Calculated properties

compound  space group  method  remark  magnetic moment per atom [μ_B/atom]
MnCuCl₃  R3̄, #148  r2SCAN+U  the magnetic order is undecided  0.00